Task: estimate the Boltzmann equation in r2SCAN result for Ca3MoO6 [R-3].
Answer: relative coherence contribution to the lattice thermal conductivity at 300 K (BTE, r2SCAN) 7.53 %, ratio of largest to smallest principal lattice thermal conductivity at 300 K from the phonon Boltzmann equation at the r²SCAN level 1.13, r2SCAN BTE phonon thermal conductivity κ$_{ph}$ in the direction of poorest heat conduction at 300 K 6.00 W/m-K, mean fractional phonon linewidth ⟨Γ/ω⟩ at T = 300 K from r²SCAN 2.0 % and orientationally averaged κ$_{lat}$ at 300 K from r2SCAN 6.5 W/m-K

Task: estimate the Boltzmann equation in r2SCAN result for rhombohedral ordered Mg$_{0.5}$Zn$_{0.5}$TiO$_3$ [R3].
Answer: relative coherence contribution to the lattice thermal conductivity at 300 K (BTE, r2SCAN) 8.64 %, ratio of largest to smallest principal lattice thermal conductivity at 300 K from the phonon Boltzmann equation at the r²SCAN level 1.13, r2SCAN BTE phonon thermal conductivity κ$_{ph}$ in the direction of poorest heat conduction at 300 K 5.88 W/m-K, r2SCAN BTE mode-averaged phonon linewidth normalized by frequency at 300 K 2.62 % and orientationally averaged κ$_{lat}$ at 300 K from r2SCAN 6.37 W/m-K

Task: estimate the Boltzmann equation in r2SCAN+rVV10 result for GeSiTe3 [P-31m].
Answer: relative coherence contribution to the lattice thermal conductivity at 300 K (BTE, r2SCAN) 5.00 %

Q: What does Boltzmann equation in r2SCAN give for tetragonal AlBCu$_2$S$_4$ [I$\bar{4}$]?
A: The relative coherence contribution to the lattice thermal conductivity at 300 K (BTE, r2SCAN) is 2.02 %, the ratio of largest to smallest principal lattice thermal conductivity at 300 K from the phonon Boltzmann equation at the r²SCAN level is 1.19, the r2SCAN BTE phonon thermal conductivity κ$_{ph}$ in the direction of poorest heat conduction at 300 K is 6.73 W/m-K, the r2SCAN BTE mode-averaged phonon linewidth normalized by frequency at 300 K is 2.00 % and the Tr(κ$_L$)/3 at 300 K from DFT (r2SCAN) and the Boltzmann transport equation is 7.17 W/m-K.

Task: estimate the Boltzmann equation in r2SCAN+rVV10 result for tetragonal In$_2$Sb$_4$SnZn [I$\bar{4}$2m].
Answer: relative coherence contribution to the lattice thermal conductivity at 300 K (BTE, r2SCAN) 0.90 %, ratio of largest to smallest principal lattice thermal conductivity at 300 K from the phonon Boltzmann equation at the r²SCAN level 1.05, r2SCAN BTE phonon thermal conductivity κ$_{ph}$ in the direction of poorest heat conduction at 300 K 10.71 W/m-K, r2SCAN BTE mode-averaged phonon linewidth normalized by frequency at 300 K 0.93 % and r²SCAN+rVV10 κ$_l$,avg at T = 300 K 11.06 W/m-K

Q: What does Boltzmann equation in r2SCAN give for tetragonal BeCu$_2$SnTe$_4$ [I$\bar{4}$]?
A: The relative coherence contribution to the lattice thermal conductivity at 300 K (BTE, r2SCAN) is 0.66 %, the ratio of largest to smallest principal lattice thermal conductivity at 300 K from the phonon Boltzmann equation at the r²SCAN level is 1.13, the r2SCAN BTE phonon thermal conductivity κ$_{ph}$ in the direction of poorest heat conduction at 300 K is 7.74 W/m-K, the r2SCAN BTE mode-averaged phonon linewidth normalized by frequency at 300 K is 1.10 % and the orientationally averaged κ$_{lat}$ at 300 K from r2SCAN is 8.4 W/m-K.